{"compound": "Co5Ni", "space_group": "Cm", "method": "r²SCAN", "E above hull [meV per atom]": 27, "crystal binding energy relative to isolated atoms [eV per atom]": 4.70, "density of states at the Fermi level [per eV per atom]": 0.78, "unrenormalized Sommerfeld coefficient γ0 [mJ/(mol K²)]": 11.04, "ρ [g/cm^3]": 9.20}
{"compound": "Hf3VTe8", "space_group": "R-3m", "method": "r²SCAN+rVV10", "E above hull [meV per atom]": 52, "crystal binding energy relative to isolated atoms [eV per atom]": 4.57, "density of states at the Fermi level [per eV per atom]": 0.38, "unrenormalized Sommerfeld coefficient γ0 [mJ/(mol K²)]": 10.8, "ρ [g/cm^3]": 7.29, "formation energy per atom including spin-orbit coupling [eV per atom]": -0.822}
{"compound": "Au2CeNa2Se4", "space_group": "C2/m", "method": "r²SCAN", "E above hull [meV per atom]": 81, "crystal binding energy relative to isolated atoms [eV per atom]": 3.64, "density of states at the Fermi level [per eV per atom]": 0.64, "unrenormalized Sommerfeld coefficient γ0 [mJ/(mol K²)]": 13.68, "ρ [g/cm^3]": 6.80, "formation energy per atom including spin-orbit coupling [eV per atom]": -1.072}
{"compound": "FeSbTi", "space_group": "F-43m", "method": "r²SCAN", "E above hull [meV per atom]": 22, "crystal binding energy relative to isolated atoms [eV per atom]": 4.32, "density of states at the Fermi level [per eV per atom]": 0.40, "unrenormalized Sommerfeld coefficient γ0 [mJ/(mol K²)]": 2.85, "ρ [g/cm^3]": 6.94, "formation energy per atom including spin-orbit coupling [eV per atom]": -0.354}
{"compound": "CuHg2GaSe4", "space_group": "I-4", "method": "r²SCAN+rVV10", "E above hull [meV per atom]": 10, "crystal binding energy relative to isolated atoms [eV per atom]": 2.83, "density of states at the Fermi level [per eV per atom]": 0.004, "unrenormalized Sommerfeld coefficient γ0 [mJ/(mol K²)]": 0.072, "ρ [g/cm^3]": 7.07, "formation energy per atom including spin-orbit coupling [eV per atom]": -0.403}
{"compound": "V5Te8", "space_group": "C2/m", "method": "r²SCAN+rVV10", "E above hull [meV per atom]": 17, "crystal binding energy relative to isolated atoms [eV per atom]": 3.99, "density of states at the Fermi level [per eV per atom]": 0.39, "unrenormalized Sommerfeld coefficient γ0 [mJ/(mol K²)]": 12.0, "ρ [g/cm^3]": 6.57, "formation energy per atom including spin-orbit coupling [eV per atom]": -0.551}
{"compound": "Ti8Co3Al4", "space_group": "P-4m2", "method": "r²SCAN", "E above hull [meV per atom]": 88, "crystal binding energy relative to isolated atoms [eV per atom]": 4.74, "density of states at the Fermi level [per eV per atom]": 0.60, "unrenormalized Sommerfeld coefficient γ0 [mJ/(mol K²)]": 21.3, "ρ [g/cm^3]": 4.79}
{"compound": "CoLa2N2", "space_group": "I4/mmm", "method": "r²SCAN", "E above hull [meV per atom]": 57, "crystal binding energy relative to isolated atoms [eV per atom]": 5.60, "density of states at the Fermi level [per eV per atom]": 0.34, "unrenormalized Sommerfeld coefficient γ0 [mJ/(mol K²)]": 3.95, "ρ [g/cm^3]": 7.03}
{"compound": "In2SnSbTe4", "space_group": "P2/m", "method": "r²SCAN+rVV10", "E above hull [meV per atom]": 69, "crystal binding energy relative to isolated atoms [eV per atom]": 2.96, "density of states at the Fermi level [per eV per atom]": 0.37, "unrenormalized Sommerfeld coefficient γ0 [mJ/(mol K²)]": 6.88, "ρ [g/cm^3]": 6.61, "formation energy per atom including spin-orbit coupling [eV per atom]": -0.256}
{"compound": "CoNiTa4", "space_group": "I422", "method": "r²SCAN", "E above hull [meV per atom]": 0.0, "crystal binding energy relative to isolated atoms [eV per atom]": 7.09, "density of states at the Fermi level [per eV per atom]": 0.96, "unrenormalized Sommerfeld coefficient γ0 [mJ/(mol K²)]": 13.56, "ρ [g/cm^3]": 15.15, "formation energy per atom including spin-orbit coupling [eV per atom]": -0.232}
{"compound": "Hf2N4Ta", "space_group": "Fd-3m", "method": "r²SCAN", "E above hull [meV per atom]": 104, "crystal binding energy relative to isolated atoms [eV per atom]": 7.27, "density of states at the Fermi level [per eV per atom]": 0.39, "unrenormalized Sommerfeld coefficient γ0 [mJ/(mol K²)]": 6.44, "ρ [g/cm^3]": 11.08, "formation energy per atom including spin-orbit coupling [eV per atom]": -1.577}
{"compound": "NbSV2", "space_group": "Cmcm", "method": "r²SCAN", "E above hull [meV per atom]": 50, "crystal binding energy relative to isolated atoms [eV per atom]": 5.32, "density of states at the Fermi level [per eV per atom]": 0.88, "unrenormalized Sommerfeld coefficient γ0 [mJ/(mol K²)]": 8.32, "ρ [g/cm^3]": 6.89}
{"compound": "Ce2Mn2O7Ra", "space_group": "I4/mmm", "method": "r²SCAN+U", "E above hull [meV per atom]": 67, "density of states at the Fermi level [per eV per atom]": 0.27, "unrenormalized Sommerfeld coefficient γ0 [mJ/(mol K²)]": 7.7, "ρ [g/cm^3]": 7.42, "DOS at EF with SOC [per eV per atom]": 0.28}
{"compound": "Ag4Au3Ga", "space_group": "Immm", "method": "r²SCAN", "E above hull [meV per atom]": 79, "crystal binding energy relative to isolated atoms [eV per atom]": 3.10, "density of states at the Fermi level [per eV per atom]": 0.28, "unrenormalized Sommerfeld coefficient γ0 [mJ/(mol K²)]": 5.20, "ρ [g/cm^3]": 13.1, "formation energy per atom including spin-orbit coupling [eV per atom]": -0.025}
{"compound": "Ce2Pt3Si4Zn", "space_group": "P-4m2", "method": "r²SCAN", "E above hull [meV per atom]": 0.0, "crystal binding energy relative to isolated atoms [eV per atom]": 5.56, "density of states at the Fermi level [per eV per atom]": 0.56, "unrenormalized Sommerfeld coefficient γ0 [mJ/(mol K²)]": 13.3, "ρ [g/cm^3]": 9.70, "formation energy per atom including spin-orbit coupling [eV per atom]": -1.047}
{"compound": "Nb3S6V", "space_group": "P6_322", "method": "r²SCAN", "E above hull [meV per atom]": 0.0, "crystal binding energy relative to isolated atoms [eV per atom]": 5.58, "density of states at the Fermi level [per eV per atom]": 0.04, "unrenormalized Sommerfeld coefficient γ0 [mJ/(mol K²)]": 0.8, "ρ [g/cm^3]": 4.87}